Simulation summary

V4Mo3Rh [Pmmm] by r2SCAN meta-GGA → reflectance (450 nm) 58 %, reflectance (550 nm) 61 %, reflectance (633 nm) 66 %, reflectance (650 nm) 66 %
P63/mmc Co(0001) on P-4m2 CdZnTe2(100) [zincblende (110)] by r2SCAN+rVV10 (remark: this method failed a lab check: work of separation) → work of separation 1.42 J/m²
SiC, Mg migration by the interstitial mechanism, 3C, charge +2 by r2SCAN meta-GGA (remark: this method missed its lab check) → migration barrier (in all three dimensions) 2.61 eV
La6FePb2 [Fm-3m] by r2SCAN meta-GGA → net moment 0.03 μB per atom
Sr6CaZr(BO3)6 [R-3], at 300 K by r2SCAN meta-GGA → median free path (heat carriers) 8.7 nm, median speed (heat carriers) 2.7 km/s, median lifetime (heat carriers) 3.5 ps
double perovskite Cs2KEuCl6 by r2SCAN+rVV10 → mean electron mass 13.00 electron masses
NiCu [Pnma] by r2SCAN meta-GGA → quadrupole coupling size (Cu) 3.11 MHz, highest NQR line (Cu) 1.65 MHz
C15 ScAl2 by r2SCAN+rVV10 → energy of formation -0.53 eV per atom [experimental value: formation enthalpy -141.6 kJ/mol (reaction calorimetry)]
Pd3NiAu2 [P4/mmm], same cell size and shape as Pd3NiCu2 by PBEsol+DMFT → largest lasting moment of a d shell in the paramagnet 0.722 μB, largest instantaneous moment of a d shell 1.059 μB
In2TiO5 [Pnma] by r2SCAN meta-GGA → strongest Raman line 725 cm-1, strongest Raman line percent of area 17, strongest Raman line efficiency 220 ×10⁻⁹ per cm per sr, total Raman efficiency 1300 ×10⁻⁹ per cm per sr, mean electronic permittivity 4.97
BaMg9Rh2 [I41/amd] by r2SCAN meta-GGA → permittivity at 633 nm (ε1) -10, permittivity at 633 nm (ε2) 14
Te2Se [R3m], at 0.5 GPa by HSE06+D3 → lattice constant a 4.021 Å, lattice constant c 19.27 Å, density 6.171 g/cm³, mean distance to the nearest neighbour 2.864 Å, shortest distance from Se to its first shell of neighbours 2.810 Å, longest distance from Se to its first shell of neighbours 2.810 Å
tetragonal SrNb4O6(001) on a bcc Ta(100) substrate by r2SCAN+rVV10 → work of separation 2.26 J/m², shortest distance across 2.15 Å, contact potential -0.96 eV
Sr2TaNbN2O4 [P4cc], under 2.5 GPa by r2SCAN+rVV10 → mean electron mass 0.56 electron masses
Ba2CdBi2 [Cmc2_1] by r2SCAN+rVV10 → elastic constant (C44) 12.0 GPa, elastic constant (C55) 22.1 GPa, elastic constant (C66) 27.1 GPa
Sr6Ni5O15 [R32], calculated at 600 K by r2SCAN+U → lattice thermal conductivity within one 100 nm grain (a) 1.0 W/(m K), lattice thermal conductivity within one 100 nm grain (b) 1.0 W/(m K), lattice thermal conductivity within one 100 nm grain (c) 2.1 W/(m K)
AgTeO4 [Pca2_1] by r2SCAN meta-GGA → gap slope with pressure 11.8 meV/GPa, calculated gap slope with log volume -1.21 eV, calculated least direct gap slope with log volume -1.22 eV, log moment slope with log volume 0.03, hydrostatic bulk modulus 102 GPa
KNdS2 [R-3m], antisite K on the Nd sublattice (KNd) by r2SCAN+rVV10 with HSE06 band edges (remark: further charges may be stable) → zero phonon line (electron capture at charge -1) 2.16 eV, relaxation energy (electron capture at charge -1) 0.58 eV, mean phonon energy (electron capture at charge -1) 23 meV, lower bound on the Huang Rhys factor (electron capture at charge -1) 25.3, classical barrier to nonradiative capture (electron capture at charge -1) 1.07 eV, emission peak if radiative (electron capture at charge -1) 1.58 eV
Ba2MgPd3As4 [P-4m2] by HSE06 hybrid DFT → calculated band gap 0.00 eV
BeSiAsP [I2_12_12_1] by r2SCAN + spin-orbit coupling → undoped conductivity over relaxation time (600 K) 9.6e-05 ×10¹⁸ per Ω m s, undoped conductivity over relaxation time (900 K) 0.0072 ×10¹⁸ per Ω m s
TaAl2 [Cmcm] by r2SCAN meta-GGA → reflectance (450 nm) 48 %, reflectance (550 nm) 52 %, reflectance (633 nm) 51 %, reflectance (650 nm) 52 %
Tl3BiNp2O9 [P-3m1] by r2SCAN+U → largest spin moment within a sphere 1.11 μB
Ti2ON2 [P1] by r2SCAN meta-GGA → mean electron mass 0.98 electron masses
MgNi4O8 [R-3m], start: r²SCAN by spin-polarised G₀W₀@r2SCAN (with r2SCAN+U's spin-orbit coupling added) → splitting of the conduction edge between the spins by G0W0 from r2SCAN with spin-orbit coupling 0.00 eV, margin from the conduction edge up to the lowest empty d level by G0W0 from r2SCAN with spin-orbit coupling 0.00 eV
ZrNiGe [Pnma] by r2SCAN meta-GGA → states at the Fermi level per eV per atom of its element (Zr 4d) 0.24, states at the Fermi level per eV per atom of its element (Ni 3d) 0.20, states at the Fermi level per eV per atom of its element (Ge 4s) 0.002, states at the Fermi level per eV per atom of its element (Ge 4p) 0.054
CsRbPdI4 [Pmmm] by r2SCAN+rVV10 → mean Bader basin volume (Cs) 38.9 Å³, mean Bader basin volume (Rb) 29.5 Å³, mean Bader basin volume (Pd) 27.1 Å³, mean Bader basin volume (I) 50.4 Å³
Li2BaCaP2 [P-3m1], calculated at 300 K by r2SCAN meta-GGA → frequency below which heat is carried in 100 nm grains (50%) 59 cm-1, frequency below which heat is carried in 100 nm grains (90%) 216 cm-1
MgGa5(010) surface [C2/m], 8.0 Å thick film by DFT-LDA (remark: doubtful: it includes the strain energy of another functional's geometry) → surface energy 0.85 J/m²
TlGdW2O8 [P-3m1] by r2SCAN meta-GGA → energy above hull 72 meV/atom, cohesive energy 6.23 eV/atom, density 5.95 g/cm³, formation energy with spin-orbit coupling -2.472 eV/atom
LaSbTe [Pnma] by r2SCAN+rVV10 → shear modulus 35.8 GPa, Young's modulus 88.5 GPa, Poisson ratio 0.24, density 6.87 g/cm³, hydrostatic bulk modulus 55.6 GPa, universal anisotropy index 0.54
DyPtGe2 [Immm] by r2SCAN meta-GGA → interband ε2 (3 eV) 15, interband ε2 (5 eV) 10
Ni2PtZn4 [I4/mmm] by r2SCAN meta-GGA → resistivity times mean free path along worst axis 21.1 ×10⁻¹⁶ Ω m²